First-principles data

At the r2SCAN+SOC level, K2PdP2 (space group Cmcm, orthorhombic) (remark: The undoped crystal's own electrons and holes change the coefficient by 10 μV/K or more up to 10¹⁸ per cm³ at 900 K, and the second set's often at heavier doping and lower temperature too. Those values hang on the gap, and on giving electrons and holes the same relaxation time. r2SCAN usually makes a gap too narrow. HSE06 gives these bands a gap of 1.77 eV) shows a σa/τ (undoped, 600 K) of 0.00058 ×10¹⁸ per Ω m s, a σa/τ (undoped, 900 K) of 0.028 ×10¹⁸ per Ω m s, a relaxation-time-normalized electrical conductivity of the undoped crystal parallel to the b axis at 600 K of 8e-05 ×10¹⁸ per Ω m s, a relaxation-time-normalized electrical conductivity of the undoped crystal parallel to the b axis at 900 K of 0.0046 ×10¹⁸ per Ω m s, a ratio of c-axis electrical conductivity to relaxation time at 600 K without doping of 0.0018 ×10¹⁸ per Ω m s and a ratio of c-axis electrical conductivity to relaxation time at 900 K without doping of 0.091 ×10¹⁸ per Ω m s.

According to r2SCAN+SOC, α-calcium digermanide (remark: The undoped crystal's own electrons and holes change the coefficient by 10 μV/K or more up to 10²⁰ per cm³ at 300 K, up to 10²⁰ at 600 K and up to 10²⁰ at 900 K, and the second set's often at heavier doping and lower temperature too. Those values, of which some even have their sign reversed, hang on the overlap, and on giving electrons and holes the same relaxation time. r2SCAN can close a real gap. HSE06 gives these bands no gap) has an intrinsic conductivity per unit relaxation time (σ/τ) at T = 300 K of 46 ×10¹⁸ per Ω m s, an intrinsic conductivity per unit relaxation time (σ/τ) at T = 600 K of 48 ×10¹⁸ per Ω m s and an intrinsic conductivity per unit relaxation time (σ/τ) at T = 900 K of 51 ×10¹⁸ per Ω m s.

According to HSE06+SOC, PdSnS (space group Pca21) has a σa/τ (undoped, 300 K) of 0.0038 ×10¹⁸ per Ω m s, a σa/τ (undoped, 600 K) of 0.31 ×10¹⁸ per Ω m s, a σa/τ (undoped, 900 K) of 1.7 ×10¹⁸ per Ω m s, a relaxation-time-normalized electrical conductivity of the undoped crystal parallel to the b axis at 300 K of 0.0048 ×10¹⁸ per Ω m s, a relaxation-time-normalized electrical conductivity of the undoped crystal parallel to the b axis at 600 K of 0.43 ×10¹⁸ per Ω m s and a relaxation-time-normalized electrical conductivity of the undoped crystal parallel to the b axis at 900 K of 2.5 ×10¹⁸ per Ω m s.

At the r2SCAN+SOC level, BaGe7P12 (space group R-3) (remark: The undoped crystal's own electrons and holes change the coefficient by 10 μV/K or more up to 10¹⁸ per cm³ at 900 K, and the second set's often at heavier doping and lower temperature too. Those values hang on the gap, and on giving electrons and holes the same relaxation time. r2SCAN usually makes a gap too narrow. HSE06 gives these bands a gap of 1.62 eV) shows an intrinsic conductivity per unit relaxation time (σ/τ) at T = 900 K of 0.0069 ×10¹⁸ per Ω m s.

According to r2SCAN+SOC, AlSiP3 (space group Pnma, orthorhombic) (remark: The undoped crystal's own electrons and holes change the coefficient by 10 μV/K or more up to 10¹⁸ per cm³ at 600 K and up to 10¹⁹ at 900 K, and the second set's often at heavier doping and lower temperature too. Those values hang on the gap, and on giving electrons and holes the same relaxation time. r2SCAN usually makes a gap too narrow. HSE06 gives these bands a gap of 0.87 eV) has a σa/τ (undoped, 300 K) of 0.00015 ×10¹⁸ per Ω m s, a σa/τ (undoped, 600 K) of 0.062 ×10¹⁸ per Ω m s, a σa/τ (undoped, 900 K) of 0.57 ×10¹⁸ per Ω m s, a relaxation-time-normalized electrical conductivity of the undoped crystal parallel to the b axis at 300 K of 5.2e-05 ×10¹⁸ per Ω m s, a relaxation-time-normalized electrical conductivity of the undoped crystal parallel to the b axis at 600 K of 0.021 ×10¹⁸ per Ω m s and a relaxation-time-normalized electrical conductivity of the undoped crystal parallel to the b axis at 900 K of 0.20 ×10¹⁸ per Ω m s.

According to r2SCAN+SOC, Cu2CdGeTe2Se2 (space group C2) (remark: The undoped crystal's own electrons and holes change the coefficient by 10 μV/K or more up to 10¹⁸ per cm³ at 300 K, up to 10¹⁹ at 600 K and up to 10²⁰ at 900 K, and the second set's often at heavier doping and lower temperature too. Those values, of which some even have their sign reversed, hang on the gap, and on giving electrons and holes the same relaxation time. r2SCAN usually makes a gap too narrow. HSE06 gives these bands a gap of 0.69 eV) has an intrinsic conductivity normalised by the scattering time τ along the axis of highest σ at 300 K of 0.068 ×10¹⁸ per Ω m s, an intrinsic conductivity normalised by the scattering time τ along the axis of highest σ at 600 K of 0.60 ×10¹⁸ per Ω m s, an intrinsic conductivity normalised by the scattering time τ along the axis of highest σ at 900 K of 1.8 ×10¹⁸ per Ω m s, a σ2/τ (undoped, 300 K) of 0.058 ×10¹⁸ per Ω m s, a σ2/τ (undoped, 600 K) of 0.55 ×10¹⁸ per Ω m s and a σ2/τ (undoped, 900 K) of 1.8 ×10¹⁸ per Ω m s.

At the r2SCAN+SOC level, AgHg2InSe4 (space group Cm, monoclinic) (remark: The undoped crystal's own electrons and holes change the coefficient by 10 μV/K or more up to 10¹⁹ per cm³ at 300 K, up to 10²⁰ at 600 K and up to 10²⁰ at 900 K, and the second set's often at heavier doping and lower temperature too. Those values, of which some even have their sign reversed, hang on the gap, and on giving electrons and holes the same relaxation time. r2SCAN usually makes a gap too narrow. HSE06 gives these bands a gap of 0.23 eV) shows a σ/τ (no doping, third principal direction, T = 300 K) of 0.61 ×10¹⁸ per Ω m s, a σ/τ (no doping, third principal direction, T = 600 K) of 1.8 ×10¹⁸ per Ω m s and a σ/τ (no doping, third principal direction, T = 900 K) of 3.3 ×10¹⁸ per Ω m s.

According to r2SCAN+SOC, CuNbO3 (space group C2/m, monoclinic) (remark: The undoped crystal's own electrons and holes change the coefficient by 10 μV/K or more up to 10¹⁹ per cm³ at 900 K, and the second set's often at heavier doping and lower temperature too. Those values, of which some even have their sign reversed, hang on the gap, and on giving electrons and holes the same relaxation time. r2SCAN usually makes a gap too narrow. HSE06 gives these bands a gap of 2.19 eV; The holes are so heavy that they may hop rather than move in bands, which the calculation assumes) has an intrinsic conductivity per unit relaxation time (σ/τ) at T = 600 K of 0.00012 ×10¹⁸ per Ω m s and an intrinsic conductivity per unit relaxation time (σ/τ) at T = 900 K of 0.0070 ×10¹⁸ per Ω m s.

At the HSE06+SOC level, SnP2Se3S3 (space group R3, rhombohedral) shows a σa/τ (undoped, 900 K) of 0.0011 ×10¹⁸ per Ω m s and a ratio of c-axis electrical conductivity to relaxation time at 900 K without doping of 0.00021 ×10¹⁸ per Ω m s.

At the r2SCAN+SOC level, W3MoS8 (space group P-6m2) (remark: The undoped crystal's own electrons and holes change the coefficient by 10 μV/K or more up to 10¹⁸ per cm³ at 900 K, and the second set's often at heavier doping and lower temperature too. Those values hang on the gap, and on giving electrons and holes the same relaxation time. r2SCAN usually makes a gap too narrow) shows an intrinsic conductivity per unit relaxation time (σ/τ) at T = 600 K of 0.00056 ×10¹⁸ per Ω m s and an intrinsic conductivity per unit relaxation time (σ/τ) at T = 900 K of 0.021 ×10¹⁸ per Ω m s.

At the HSE06+SOC level, hexagonal WC (space group P-6m2) shows an intrinsic conductivity per unit relaxation time (σ/τ) at T = 300 K of 120 ×10¹⁸ per Ω m s, an intrinsic conductivity per unit relaxation time (σ/τ) at T = 600 K of 130 ×10¹⁸ per Ω m s and an intrinsic conductivity per unit relaxation time (σ/τ) at T = 900 K of 130 ×10¹⁸ per Ω m s.

According to r2SCAN+SOC, germanium triphosphide (GeP3) (space group R-3m, rhombohedral) (remark: The undoped crystal's own electrons and holes change the coefficient by 10 μV/K or more up to 10²¹ per cm³ at 300 K, up to 10²¹ at 600 K and up to 10²¹ at 900 K, and the second set's often at heavier doping and lower temperature too. Those values hang on the overlap, and on giving electrons and holes the same relaxation time. r2SCAN can close a real gap. HSE06 gives these bands no gap) has an intrinsic conductivity per unit relaxation time (σ/τ) at T = 300 K of 380 ×10¹⁸ per Ω m s, an intrinsic conductivity per unit relaxation time (σ/τ) at T = 600 K of 380 ×10¹⁸ per Ω m s and an intrinsic conductivity per unit relaxation time (σ/τ) at T = 900 K of 380 ×10¹⁸ per Ω m s.

At the HSE06+SOC level, Ag2Te2O7 (space group Imma, orthorhombic) shows a σa/τ (undoped, 600 K) of 0.027 ×10¹⁸ per Ω m s, a σa/τ (undoped, 900 K) of 0.37 ×10¹⁸ per Ω m s, a relaxation-time-normalized electrical conductivity of the undoped crystal parallel to the b axis at 600 K of 0.032 ×10¹⁸ per Ω m s, a relaxation-time-normalized electrical conductivity of the undoped crystal parallel to the b axis at 900 K of 0.44 ×10¹⁸ per Ω m s, a ratio of c-axis electrical conductivity to relaxation time at 600 K without doping of 0.017 ×10¹⁸ per Ω m s and a ratio of c-axis electrical conductivity to relaxation time at 900 K without doping of 0.24 ×10¹⁸ per Ω m s.

According to HSE06+SOC, Bi5CuS8 (space group C2) has an intrinsic conductivity normalised by the scattering time τ along the axis of highest σ at 300 K of 0.0056 ×10¹⁸ per Ω m s, an intrinsic conductivity normalised by the scattering time τ along the axis of highest σ at 600 K of 0.39 ×10¹⁸ per Ω m s, an intrinsic conductivity normalised by the scattering time τ along the axis of highest σ at 900 K of 1.9 ×10¹⁸ per Ω m s, a σ2/τ (undoped, 300 K) of 0.0037 ×10¹⁸ per Ω m s, a σ2/τ (undoped, 600 K) of 0.25 ×10¹⁸ per Ω m s and a σ2/τ (undoped, 900 K) of 1.2 ×10¹⁸ per Ω m s.

According to HSE06+SOC, NaNbN2 (space group R-3m, rhombohedral) has a σa/τ (undoped, 900 K) of 0.00016 ×10¹⁸ per Ω m s and a ratio of c-axis electrical conductivity to relaxation time at 900 K without doping of 3.6e-05 ×10¹⁸ per Ω m s.

At the HSE06+SOC level, chalcopyrite ZnSnP2 (space group I-42d) shows a σa/τ (undoped, 900 K) of 0.00021 ×10¹⁸ per Ω m s and a ratio of c-axis electrical conductivity to relaxation time at 900 K without doping of 0.00019 ×10¹⁸ per Ω m s.

At the r2SCAN+SOC level, BaAl2P2 (space group P21/c) (remark: The undoped crystal's own electrons and holes change the coefficient by 10 μV/K or more up to 10¹⁸ per cm³ at 900 K, and the second set's often at heavier doping and lower temperature too. Those values hang on the gap, and on giving electrons and holes the same relaxation time. r2SCAN usually makes a gap too narrow. HSE06 gives these bands a gap of 1.56 eV) shows an intrinsic conductivity normalised by the scattering time τ along the axis of highest σ at 600 K of 6.2e-05 ×10¹⁸ per Ω m s, an intrinsic conductivity normalised by the scattering time τ along the axis of highest σ at 900 K of 0.0061 ×10¹⁸ per Ω m s, a σ2/τ (undoped, 600 K) of 4e-05 ×10¹⁸ per Ω m s, a σ2/τ (undoped, 900 K) of 0.0047 ×10¹⁸ per Ω m s, a σ/τ (no doping, third principal direction, T = 600 K) of 3e-05 ×10¹⁸ per Ω m s and a σ/τ (no doping, third principal direction, T = 900 K) of 0.0032 ×10¹⁸ per Ω m s.

According to HSE06+SOC, ZnGeAsP (space group Cc) has an intrinsic conductivity per unit relaxation time (σ/τ) at T = 900 K of 0.00051 ×10¹⁸ per Ω m s.

At the HSE06+SOC level, Ba4YCuW2O12 (space group P4/mmm, tetragonal) shows a σa/τ (undoped, 900 K) of 0.0049 ×10¹⁸ per Ω m s and a ratio of c-axis electrical conductivity to relaxation time at 900 K without doping of 0.00060 ×10¹⁸ per Ω m s.

According to HSE06+SOC, ordered CdTe0.5S0.5 (space group I-42d, tetragonal) has an intrinsic conductivity per unit relaxation time (σ/τ) at T = 900 K of 0.00036 ×10¹⁸ per Ω m s.

At the r2SCAN+SOC level, Tl3VSe4 (space group I-43m) shows an intrinsic conductivity per unit relaxation time (σ/τ) at T = 900 K of 0.00066 ×10¹⁸ per Ω m s.

According to r2SCAN+SOC, ordered Ga0.75Al0.25Sb (space group P-43m, cubic) (remark: The undoped crystal's own electrons and holes change the coefficient by 10 μV/K or more up to 10¹⁸ per cm³ at 600 K and up to 10¹⁹ at 900 K, and the second set's often at heavier doping and lower temperature too. Those values, of which some even have their sign reversed, hang on the gap, and on giving electrons and holes the same relaxation time. r2SCAN usually makes a gap too narrow. HSE06 gives these bands a gap of 0.83 eV) has an intrinsic conductivity per unit relaxation time (σ/τ) at T = 300 K of 6.1e-05 ×10¹⁸ per Ω m s, an intrinsic conductivity per unit relaxation time (σ/τ) at T = 600 K of 0.031 ×10¹⁸ per Ω m s and an intrinsic conductivity per unit relaxation time (σ/τ) at T = 900 K of 0.32 ×10¹⁸ per Ω m s.

At the HSE06+SOC level, Ta4Ir5Sb5 (space group I-4, tetragonal) shows an intrinsic conductivity per unit relaxation time (σ/τ) at T = 900 K of 0.00097 ×10¹⁸ per Ω m s.

At the HSE06+SOC level, CsPt2Se3 (space group R-3m, rhombohedral) shows an intrinsic conductivity per unit relaxation time (σ/τ) at T = 900 K of 0.00089 ×10¹⁸ per Ω m s.